Simulation summary

Y2NiCuC2 [I4/mmm] | DFT-PBEsol | net moment per formula unit: 0.00 μB
BaGdO2 [R-3m] | DFT-r2SCAN (remark: other calculations of this phase find no net moment) | net moment per formula unit: 7.00 μB
Al₂MoO₅ [Pnnm] | DFT-r2SCAN | net moment per formula unit: 0.00 μB
Pr₂Co₃Al₉ [Cmcm] | DFT-r2SCAN (remark: 4f moments left out) | net moment per formula unit: 0.00 μB